Computed values

Crystal  Space group  Case  Theory  Result
tetragonal Al$_{4}$Pb  I4/m, no. 87  -  MACE-MPA-0 (machine-learned potential)  lowest optical phonon at the zone centre (negative if imaginary) 86.56 cm⁻¹
rhombohedral Ge$_{2}$Sn$_{2}$S$_{3}$Se  R3m, no. 160  -  GGA-PBEsol  lowest optical phonon at the zone centre (negative if imaginary) 34.75 cm⁻¹
tetragonal MgCu$_{2}$SiS$_{4}$  I$\bar{4}$2m, no. 121  -  r²SCAN  lowest optical phonon at the zone centre (negative if imaginary) 86.67 cm⁻¹; mean electronic relative permittivity 6.057; long-wavelength refractive index (mean over directions) 2.461; birefringence (extraordinary less ordinary index) 0.089
tetragonal HfZr$_{4}$Cu  P4/mmm, no. 123  using the HfZr$_{4}$Ag cell parameters  PET-OMAD-S (machine-learned potential)  lowest optical phonon at the zone centre (negative if imaginary) 53.85 cm⁻¹
tetragonal CuAg$_{8}$  I4/mmm, no. 139  -  GFN1-xTB (tight binding)  lowest optical phonon at the zone centre (negative if imaginary) 75.20 cm⁻¹
rhombohedral Cs$_{2}$K$_{2}$ZnSb$_{2}$  R$\bar{3}$m, no. 166  -  GGA-PBEsol  lowest optical phonon at the zone centre (negative if imaginary) 25.66 cm⁻¹
HgCdSe2  Pmc21  -  r²SCAN  lowest optical phonon at the zone centre (negative if imaginary) 19.02 cm⁻¹
hexagonal Hf$_{2}$SiO  P6$_{3}$/mmc, no. 194  +1.5% isotropic strain within the (0001) plane  HSE  lowest optical phonon at the zone centre (negative if imaginary) 58.87 cm⁻¹
cubic Mg$_{3}$HgSe$_{4}$  P$\bar{4}$3m, no. 215  +2.4% isotropic strain within the (111) plane  r²SCAN  lowest optical phonon at the zone centre (negative if imaginary) 42.75 cm⁻¹; mean lattice thermal conductivity at 300 K 3.400 W/(m K); lattice thermal conductivity across the c axis at 300 K 3.414 W/(m K); lattice thermal conductivity along the c axis at 300 K 3.373 W/(m K); mean lattice thermal conductivity at 300 K with a single isotope of each element 3.487 W/(m K)
rhombohedral CaZrO$_{3}$  R$\bar{3}$, no. 148  -  rigid-ion Morse (force field)  lowest optical phonon at the zone centre (negative if imaginary) 212.7 cm⁻¹
orthorhombic WPd$_{2}$  Immm, no. 71  +3% (001) biaxial strain, out-of-plane dimension fixed  PET-MAD-S 1.6 (machine-learned potential)  lowest optical phonon at the zone centre (negative if imaginary) 96.18 cm⁻¹
SiHF3  Cmc21  at 1.5 GPa  HSE06+D3  lowest optical phonon at the zone centre (negative if imaginary) 48.26 cm⁻¹